| Formula | Space group | System | Functional | Remark | Result | measured |
|---|---|---|---|---|---|---|
| rhombohedral elemental antimony | - | - | PBE0 | - | isotropic modulus of rigidity 26.8 GPa; isotropic Young's modulus 64.8 GPa; Poisson's ratio of a randomly oriented polycrystal 0.207; elastic stiffness c11 103 GPa; elastic stiffness c12 30.1 GPa; elastic stiffness c13 21.3 GPa | shear modulus = 19.8 GPa, Young's modulus = 77.9 GPa (as-cast), Poisson's ratio = 0.33 (rhombohedral, polycrystal, derived from measured elastic moduli), C11 = 101.3 GPa (single crystal, 295 K), C12 = 32.2 GPa (α-As type), C13 = 29.2 GPa (single crystal, 295 K) |
| dugganite-type Pb3Mn3(TeO6)(PO4)2 | - | - | r2SCAN+U | - | m_e* (∥ ab) 0.56 m0; conduction-band effective mass along c 0.53 m0 | - |
| triclinic CdGa2SeS3 | P1, no. 1 | - | DFT-r2SCAN | - | formation energy from the elements -0.8 eV/atom | - |
| monoclinic Mg2ZnN2 | C2/m, no. 12 | 600 K | DFT-r2SCAN | - | lattice thermal conductivity κ_L in the a direction 4.1 W/(m·K); phonon thermal conductivity along b 4.5 W/(m·K); phonon thermal conductivity parallel to c 4.2 W/(m·K) | - |
| orthorhombic Mg5Pd6Pt | Immm, no. 71 | - | DFT-r2SCAN | - | elastic constant C11 182 GPa; elastic constant C12 107 GPa; elastic constant C13 83.3 GPa; elastic constant C22 139 GPa; elastic constant C23 110 GPa; elastic constant C33 169 GPa | - |
| BaAuSb3 | P21/m | - | r2SCAN+rVV10 | - | elastic constant C44 19.2 GPa; elastic constant C55 29.7 GPa; elastic constant C66 17.6 GPa; elastic constant C15 6.2 GPa; elastic constant C25 11.5 GPa; elastic constant C35 -1.6 GPa | - |
| Lu0.75Sc1.25O3 | Ia-3, no. 206 | random substitutional alloy | DFT-r2SCAN | - | formation energy from the elements -3.8 eV/atom | - |
| RbReO4 | I41/a | - | DFT-r2SCAN | - | effective hole mass parallel to the ab plane 9.2 m0; hole eff. mass (c direction) 14 m0 | - |
| delafossite CuInO2 | R-3m | -1.5% uniaxial strain along [1-100], other dimensions held | DFT-PBEsol | - | calculated min. direct gap 0.735 eV | - |
| tetragonal Y2CoAl8 | P4/mmm, no. 123 | - | DFT-r2SCAN | - | bare Drude plasma energy 4.52 eV; lowest unscreened intraband plasma energy over electric-field directions 2.73 eV; first (lowest) plasmon energy 15.51 eV; total solar absorptance of an opaque surface 43 %; visible light transmittance of a 10 nm film 17 %; spectral width of the indefinite-permittivity range 0.00 eV | - |
| orthorhombic CuPtAsSe2 | Cmc21, no. 36 | - | DFT-r2SCAN | - | resistivity–mean free path product along the worst axis 165 ×10⁻¹⁶ Ω m² | - |
| monoclinic Al8PAs3Sb4 | Pm, no. 6 | neutral Vac_{Sb} defect (site 4 of 4), simulation box of 32 atoms | PBEsol+D3(BJ) | doubtful | total magnetization of the cell 0.289 μB; maximum site-projected spin moment 0.053 μB | - |
| tetragonal PdPt2 | I4/mmm, no. 139 | - | DFT-r2SCAN | - | real part of the dielectric constant at a wavelength of 633 nm -24; optical dielectric constant (imaginary part, 633 nm) 21 | - |
| monoclinic MgAl6O10 | Cm, no. 8 | - | DFT-r2SCAN | - | per-atom electron population of the occupied Al(3p) states 0.7; occupied Al 3p band center relative to the valence band maximum -5.95 eV; per-atom electron population of the occupied O(2p) states 5.2; occupied O 2p band center relative to the valence band maximum -4.90 eV | - |
| tetragonal Mn4Rh3Pt | I4/mmm, no. 139 | - | DFT-r2SCAN | the crystal is unstable | reaction energy ΔE_rxn for loss of manganese as a solid 0.79 eV per Mn atom | - |
| SnTeSe4 | P2/m | holes | r2SCAN + SOC | The undoped crystal's own electrons and holes change the coefficient by 10 μV/K or more up to 10²⁰ per cm³ at 300 K, up to 10²⁰ at 600 K and up to 10²¹ at 900 K, and the second set's often at heavier doping and lower temperature too. Those values hang on the overlap, and on giving electrons and holes the same relaxation time. r2SCAN can close a real gap. HSE06 gives these bands a gap of 0.22 eV | Seebeck coefficient at 300 K and a carrier concentration of 1e+18 cm⁻³ 54 uV/K; Seebeck coefficient at 300 K and a carrier concentration of 1e+19 cm⁻³ 79 uV/K; Seebeck coefficient at 300 K and a carrier concentration of 1e+20 cm⁻³ 155 uV/K; Seebeck coefficient at 300 K and a carrier concentration of 1e+21 cm⁻³ 72 uV/K | - |